Compound; Symmetry; Method; Result
potassium lithium thorium selenide (K2Li2ThSe4); C2/m, monoclinic; r2SCAN+rVV10; "m_e*[010] 0.58 mₑ; m_e* along c 0.65 mₑ"
potassium indium selenide (KInSe2); C2/c, monoclinic; r2SCAN+rVV10; "m_e* (⊥ bc) 0.23 mₑ; m_e*[010] 0.23 mₑ; m_e* along c 0.32 mₑ"
thallium promethium erbium selenide (Tl3PmEr2Se6); C2/m, monoclinic; r2SCAN+rVV10; "electron effective mass along the a axis 0.48 mₑ; m_e*[010] 0.59 mₑ; electron effective mass perpendicular to the ab plane 3.2 mₑ"
CsSrAsBr6; P312, trigonal; r2SCAN+rVV10; "m_e* in the ab plane 2.3 mₑ; m_e* along c 1.3 mₑ"
SbTeCl; P63mc; r2SCAN+rVV10; "m_e* in the ab plane 0.15 mₑ; m_e* along c 0.68 mₑ"
francium gadolinium selenide (FrGdSe4); P4/nbm, tetragonal; r2SCAN+rVV10; "m_e* in the ab plane 0.38 mₑ; m_e* along c 2.4 mₑ"
lithium strontium lead antimonide (Li2SrPbSb2); P-3m1, trigonal; r2SCAN+rVV10; "m_e* in the ab plane 0.24 mₑ; m_e* along c 0.15 mₑ"
NaIn(CO3)2; R-3, rhombohedral; DFT (r2SCAN); "m_e* in the ab plane 0.65 mₑ; m_e* along c 31 mₑ"